SCAN predicts that a Sc-for-Hf substitution in Ba₃Hf₂O₇ (I4/mmm) (1-in-4 replacement) (remark: doubtful) has a M_tot per cell of 1 Bohr magnetons.
vdW-DF-C09 predicts that an Au-for-Cd substitution (site 2 of 3) in ScCd₃InO₆ (R3m) (1-in-12 replacement) (remark: doubtful) has a M_tot per cell of 0.346 Bohr magnetons and a maximum local spin moment of 0.117 Bohr magnetons.
DFT-r2SCAN gives Mn substituting for Nb (site 1 of 2) in Nb3Ni5Sb5 (P1) (1 in 6) (remark: doubtful: the moment doesn't fit the electron count, so bands are partly filled on this k-mesh) a M_tot per cell of 2.113 Bohr magnetons and a maximum local spin moment of 3.825 Bohr magnetons.
N12-SX gives a neutral Na vacancy in NaGaAs (C2/m) (36 atoms/cell) (remark: doubtful: the k-mesh, or the interpolation on it, may be too coarse) a M_tot per cell of 1 Bohr magnetons and a maximum local spin moment of 0.047 Bohr magnetons.
r2SCAN+rVV10 predicts that a Sb-for-Si substitution in langasite-type Ba₃Ga₃Si₂NbO₁₄ (1-in-4 replacement) has a M_tot per cell of 1 Bohr magnetons and a maximum local spin moment of 0.269 Bohr magnetons.
r2SCAN+D3(BJ) predicts that a neutral Be vacancy (site 1 of 2) in Be2Cd2Zn3S7 (Cm) (42-atom cell) (remark: doubtful: the moment doesn't fit the electron count, so bands are partly filled on this k-mesh) has a M_tot per cell of 1.333 Bohr magnetons and a maximum local spin moment of 0.244 Bohr magnetons.
DFT (LDA) predicts that a neutral F interstitial in RbNaPtF₆ (P312) (27 atoms/cell) has a M_tot per cell of 0.996 Bohr magnetons and a maximum local spin moment of 0.288 Bohr magnetons.
TM gives an Au-for-Ga substitution in wurtzite GaN (5.56% Au doping) a M_tot per cell of 2 Bohr magnetons and a maximum local spin moment of 0.536 Bohr magnetons.
DFT-r2SCAN predicts that a P-for-S substitution in CsLaS₂ (R3̄m) (1-in-14 replacement) has a M_tot per cell of 0.998 Bohr magnetons and a maximum local spin moment of 0.320 Bohr magnetons.
r2SCAN+D3(BJ) predicts that the neutral Cu interstitial in KVS₂O₈ (C2/m) (36 atoms/cell) has a M_tot per cell of 7 Bohr magnetons and a maximum local spin moment of 2.005 Bohr magnetons.
DFT-r2SCAN predicts that a neutral N vacancy (site 1 of 2) in Al₂NP (P3m1) (32 atoms/cell) (remark: doubtful) has a M_tot per cell of 1 Bohr magnetons.
DFT-r2SCAN predicts that a neutral Zr vacancy in ZrVO₄ (C2/m) (36 atoms/cell) has a M_tot per cell of 2 Bohr magnetons and a maximum local spin moment of 0.751 Bohr magnetons.
r2SCAN+rVV10 predicts that a Li-for-Zn substitution (site 1 of 3) in CaZn₇O₈ (P3m1) (14.3% Li doping) (remark: doubtful) has a M_tot per cell of 0.405 Bohr magnetons and a maximum local spin moment of 0.052 Bohr magnetons.
DFT-r2SCAN predicts that a Ta-for-Ti substitution in Sr₂HfTiO₆ (C2/m) (1-in-4 replacement) (remark: doubtful: the moment doesn't fit the electron count, so bands are partly filled on this k-mesh) has a M_tot per cell of 0.771 Bohr magnetons and a maximum local spin moment of 0.227 Bohr magnetons.
DFT-PBEsol gives a Br-for-O substitution (site 1 of 2) in Sr₂MnAsO₆ (I4/m) (1-in-24 replacement) (remark: doubtful: the moment doesn't fit the electron count, so bands are partly filled on this k-mesh) a M_tot per cell of 16.85 Bohr magnetons and a maximum local spin moment of 3.433 Bohr magnetons.
PBEsol+D3(BJ) gives a Cd-for-Al substitution (site 1 of 2) in GaAl₃As₄ (I4̄2m) (1-in-12 replacement) (remark: doubtful) a M_tot per cell of 0.015 Bohr magnetons and a maximum local spin moment of 0.002 Bohr magnetons.
DFT (LDA) gives a neutral Ga vacancy (site 6 of 6) in Ga₆AlSb₇ (Cm) (42 atoms/cell) (remark: doubtful: the moment doesn't fit the electron count, so bands are partly filled on this k-mesh) a M_tot per cell of 0.832 Bohr magnetons and a maximum local spin moment of 0.156 Bohr magnetons.
r2SCAN+D3(BJ) predicts that an Ag-for-Zn substitution (site 3 of 6) in MgZn₆O₇ (Cm) (1-in-18 replacement) has a M_tot per cell of 1 Bohr magnetons and a maximum local spin moment of 0.273 Bohr magnetons.
r2SCAN+rVV10 predicts that a Cd-for-Al substitution in τ-MnAl (P4/mmm) (1-in-16 replacement) (remark: doubtful) has a M_tot per cell of 45.3 Bohr magnetons.
r2SCAN+rVV10 predicts that an In-for-Cd substitution in MgCdI₄ (R3̄m) (1-in-4 replacement) (remark: doubtful: the moment doesn't fit the electron count, so bands are partly filled on this k-mesh) has a M_tot per cell of 0.571 Bohr magnetons and a maximum local spin moment of 0.186 Bohr magnetons.
DFT-PBEsol gives a neutral Sn vacancy in Sr2PbO4-type Cd₂SnO₄ (28 atoms/cell) a M_tot per cell of 4 Bohr magnetons and a maximum local spin moment of 0.573 Bohr magnetons.
DFT-PBEsol predicts that Ag substituting for Cd in CdZn2Se3 (I-4m2) (1 in 5) (remark: doubtful: the moment doesn't fit the electron count, so bands are partly filled on this k-mesh) has a M_tot per cell of 0.666 Bohr magnetons and a maximum local spin moment of 0.083 Bohr magnetons.
r2SCAN+rVV10 predicts that a neutral Ge vacancy (next to 3 Ca and 6 Mg) in CaMgGe (P31m) (27-atom cell) (remark: doubtful: the moment doesn't fit the electron count, so bands are partly filled on this k-mesh) has a M_tot per cell of 0.518 Bohr magnetons and a maximum local spin moment of 0.030 Bohr magnetons.
BEEF-vdW predicts that As substituting for Se (site 2 of 2) in W3Se2Te4 (P3m1) (1 in 8) (remark: doubtful) has a M_tot per cell of 0.245 Bohr magnetons and a maximum local spin moment of 0.037 Bohr magnetons.
DFT-PBEsol gives a Lu-for-Ca substitution in SrCaGe (F4̄3m) (1-in-8 replacement) (remark: doubtful: the moment doesn't fit the electron count, so bands are partly filled on this k-mesh) a M_tot per cell of 0.778 Bohr magnetons and a maximum local spin moment of 0.016 Bohr magnetons.
DFT-r2SCAN predicts that a neutral Sc vacancy in Y4Sc2O9 (C2/m) (30-atom cell) has a M_tot per cell of 1 Bohr magnetons and a maximum local spin moment of 0.378 Bohr magnetons.
DFT-PBEsol predicts that a neutral O vacancy in calcite-type FeBO3 (R-3c) (40-atom cell) (remark: doubtful) has a M_tot per cell of 0.130 Bohr magnetons and a maximum local spin moment of 3.782 Bohr magnetons.
Hartree-Fock gives a Ge-for-vanadium substitution in Cu₃V₂O₈ (P1̄) (1-in-4 replacement) a M_tot per cell of 5 Bohr magnetons and a maximum local spin moment of 0.945 Bohr magnetons.
BEEF-vdW predicts that a neutral In vacancy (site 7 of 7) in In₇PAs₄Sb₂ (R3m) (42 atoms/cell) (remark: doubtful: the moment doesn't fit the electron count, so bands are partly filled on this k-mesh) has a M_tot per cell of 1.567 Bohr magnetons and a maximum local spin moment of 0.305 Bohr magnetons.
DFT-r2SCAN predicts that a neutral Co vacancy in Rb₂Co₂NiS₄ (Fmmm) (36 atoms/cell) has a M_tot per cell of 9 Bohr magnetons and a maximum local spin moment of 1.404 Bohr magnetons.
EV93 gives a Cu-for-Zn substitution (next to 4 S) in Mg₂Zn₂S₃Se (R3m) (1-in-8 replacement) a M_tot per cell of 1.008 Bohr magnetons and a maximum local spin moment of 0.391 Bohr magnetons.
HLE17 predicts that an In-for-Ge substitution (3-fold site) in ZrGe₂N₄ (R3m) (1-in-8 replacement) has a M_tot per cell of 1 Bohr magnetons and a maximum local spin moment of 0.101 Bohr magnetons.